## Rb2PtO6H6 in P-3
r2SCAN+rVV10 results
formation energy per atom: -1.23 eV atom⁻¹